DFT results

[DFT (r2SCAN)] Sr6Au2P [Pnnm]: average Bader volume per Sr atom = 32.3 Å³, average Bader volume per Au atom = 65.8 Å³, average Bader volume per P atom = 47.4 Å³